formula	symmetry	theory	remark	result
C13H9AgN4O3	Cc	r2SCAN+rVV10	-	energy above the convex hull 376 meV/atom; E_coh per atom 5.10 eV/atom; crystal density 2.14 g/cm³
C32H26CuN8O10	P-1	r2SCAN+rVV10	-	energy above the convex hull 222 meV/atom; E_coh per atom 5.18 eV/atom; crystal density 1.64 g/cm³
Cr4Si2O7Br2	Pc	r2SCAN+U	-	energy above the convex hull 55 meV/atom; crystal density 4.07 g/cm³
Tl2ZnPu3O12	P-1	r2SCAN+U	-	energy above the convex hull 222 meV/atom; crystal density 7.45 g/cm³
Na3Co5O10	Cm	r2SCAN+U	-	energy above the convex hull 18 meV/atom; crystal density 4.65 g/cm³
CsRbCuF4	Cmcm	r2SCAN+U	-	energy above the convex hull 24 meV/atom; crystal density 4.72 g/cm³
C7H12N4O3S	P2_1	r2SCAN+rVV10	-	energy above the convex hull 154 meV/atom; E_coh per atom 4.53 eV/atom; crystal density 1.59 g/cm³
BaGe2O5	Cmce	r2SCAN	-	energy above the convex hull 29 meV/atom; E_coh per atom 5.24 eV/atom; crystal density 6.13 g/cm³
Rb2LiPuBr5	Cmc21	r2SCAN+U	-	energy above the convex hull 0.0 meV/atom; crystal density 4.37 g/cm³
Bi5CoFe4O15	P1	r2SCAN+U	-	energy above the convex hull 16 meV/atom; crystal density 7.71 g/cm³; formation energy per atom including spin-orbit coupling -1.385 eV/atom
α-Na3UO4	-	r2SCAN+U	-	energy above the convex hull 6 meV/atom; crystal density 5.65 g/cm³
C18H18N2O2	P-1	r2SCAN+rVV10	-	energy above the convex hull 163 meV/atom; E_coh per atom 5.04 eV/atom; crystal density 1.35 g/cm³
Pd4Te3Br4	P-1	r2SCAN+rVV10	-	energy above the convex hull 0.0 meV/atom; E_coh per atom 3.26 eV/atom; crystal density 6.33 g/cm³; formation energy per atom including spin-orbit coupling -0.417 eV/atom
Cs3YAc2Se6	C2/m	r2SCAN+rVV10	-	energy above the convex hull 13 meV/atom; E_coh per atom 4.62 eV/atom; crystal density 5.43 g/cm³; formation energy per atom including spin-orbit coupling -2.069 eV/atom
LiGdTe2	R-3m	r2SCAN+rVV10	-	energy above the convex hull 0.0 meV/atom; E_coh per atom 4.23 eV/atom; crystal density 6.03 g/cm³; formation energy per atom including spin-orbit coupling -1.496 eV/atom
C10H6N2S2	C2/c	r2SCAN+rVV10	-	energy above the convex hull 256 meV/atom; E_coh per atom 5.25 eV/atom; crystal density 1.68 g/cm³
SrAcAlS4	P2_1/m	r2SCAN+rVV10	-	energy above the convex hull 30 meV/atom; E_coh per atom 5.22 eV/atom; crystal density 4.43 g/cm³; formation energy per atom including spin-orbit coupling -2.103 eV/atom
Hg2PuF8	C2	r2SCAN	-	energy above the convex hull 34 meV/atom; E_coh per atom 3.64 eV/atom; crystal density 8.00 g/cm³; formation energy per atom including spin-orbit coupling -2.620 eV/atom
C7H4Ag2O6S	P-1	r2SCAN+rVV10	-	energy above the convex hull 236 meV/atom; E_coh per atom 5.01 eV/atom; crystal density 3.30 g/cm³
NaSmP4O12	P2_1/c	r2SCAN	4f levels left out	energy above the convex hull 0.0 meV/atom; crystal density 3.50 g/cm³
Cm2Ta2O7Cl2	C2/m	r2SCAN	-	energy above the convex hull 0.0 meV/atom; E_coh per atom 6.74 eV/atom; crystal density 9.09 g/cm³; total magnetic moment 0.00 μB per formula unit; formation energy per atom including spin-orbit coupling -3.189 eV/atom
CaAgP	F-43m	r2SCAN	-	energy above the convex hull 98 meV/atom; E_coh per atom 3.56 eV/atom; crystal density 4.43 g/cm³
RbCo2CrCl8	R-3	r2SCAN+U+rVV10	-	energy above the convex hull 74 meV/atom; crystal density 3.11 g/cm³
Y4MgMn3O12	P-1	r2SCAN+U	-	energy above the convex hull 8 meV/atom; crystal density 5.50 g/cm³
SrHgAs2O7	P-1	r2SCAN	-	energy above the convex hull 0.0 meV/atom; E_coh per atom 4.20 eV/atom; crystal density 5.89 g/cm³; formation energy per atom including spin-orbit coupling -1.656 eV/atom
GaAm2SbO7	Imma	r2SCAN	-	energy above the convex hull 0.0 meV/atom; E_coh per atom 5.24 eV/atom; crystal density 9.40 g/cm³; formation energy per atom including spin-orbit coupling -2.547 eV/atom
KCaH3	Pnma	r2SCAN	-	energy above the convex hull 34 meV/atom; E_coh per atom 2.47 eV/atom; crystal density 1.56 g/cm³
garnet-type Ca3In2Si3O12	-	r2SCAN	-	energy above the convex hull 0.0 meV/atom; E_coh per atom 5.90 eV/atom; crystal density 4.44 g/cm³
Cs2PbPdCl6	Fm-3m	r2SCAN+rVV10	-	energy above the convex hull 24 meV/atom; E_coh per atom 3.31 eV/atom; crystal density 4.44 g/cm³; formation energy per atom including spin-orbit coupling -1.586 eV/atom
K2InCl5·H2O	Pnma	r2SCAN	-	energy above the convex hull 0.0 meV/atom; E_coh per atom 3.30 eV/atom; crystal density 2.56 g/cm³
Fr4O5At	I4	r2SCAN+rVV10	-	energy above the convex hull 6 meV/atom; crystal density 7.71 g/cm³; formation energy per atom including spin-orbit coupling -1.132 eV/atom
C14H22N8O12	P-1	r2SCAN+rVV10	-	energy above the convex hull 452 meV/atom; E_coh per atom 4.40 eV/atom; crystal density 1.73 g/cm³